DFT results

At the DFT (PBEsol) level, Fe3Ni3Sb2As (space group P-6, no. 174) (remark: not the ground state) shows a volume of the unit cell (Z = 1) of 125.2 Å³.
According to DFT (r2SCAN), Fe2NiZnN (space group P4/mmm, no. 123) has a unit cell volume (Z = 1) of 54.05 Å³.
At the MACE-MPA-0 (machine-learned potential) level, Pd4GeSi3 (space group Pm, no. 6) shows a cell volume V of 120.8 Å³, a number of formula units Z of 1 and a volume per atom of 15.10 Å³.
At the PET-MAD-S 1.6 (machine-learned potential) level, VCd3Ga3 (space group R-3m, no. 166) shows a volume of the unit cell (hexagonal axes) of 397.3 Å³, a number of formula units Z of 3 and a volume per atom of 18.92 Å³.
According to PET-OMat-S (machine-learned potential), ZrCu4Ga (space group F-43m, no. 216) has a cell volume V (24 atoms) of 339.4 Å³.
According to DFT (PBEsol), RuIn2 (space group P4/mmm, no. 123) has a cell volume (3 atoms) of 62.11 Å³.
At the GFN1-xTB (tight binding) level, SnSi5 (space group R32, no. 155) shows a unit cell volume (hexagonal axes, Z = 6) of 833.9 Å³.
At the PET-OMat-S (machine-learned potential) level, cesium silver indium chloride double perovskite (space group Fm-3m, no. 225) shows a unit cell volume (40 atoms) of 1212 Å³.
According to r2SCAN+rVV10, Na3ScU2Te6 (space group C2/m, no. 12) has a unit cell volume of 754.8 Å³ and a number of formula units Z of 2.
At the MACE-MPA-0 (machine-learned potential) level, InNO4 (space group P3_121, no. 152) shows a unit cell volume (18 atoms) of 190.4 Å³.
According to DFT (PBE), Cr2SbO6 (space group P-31c, no. 163) has a unit cell volume (Z = 2) of 188.3 Å³.
At the MACE-MPA-0 (machine-learned potential) level, Fe7Pd (space group Im-3m, no. 229) shows a unit cell volume of 198.8 Å³ and a number of formula units Z of 2.
According to MACE-MPA-0 (machine-learned potential), Hf2ZrSiO8 (space group P-4m2) has a conventional cell volume of 131.8 Å³ and a number of formula units Z of 1.
According to DFT (r2SCAN), Y2Zn2TaN5 (space group Cm, no. 8) has a cell volume of 1613 Å³ and a number of formula units Z of 12.
According to SevenNet-0 (machine-learned potential), NbMo2 (space group Fd-3m, no. 227) has a unit cell volume of 418.6 Å³, a number of atoms in the cell of 24 and a volume per atom of 17.44 Å³.
At the r2SCAN+rVV10 level, Eu2(C4O4)2(C2O4)·4H2O (space group P2_1/c, no. 14) shows a unit cell volume (Z = 2) of 802.1 Å³.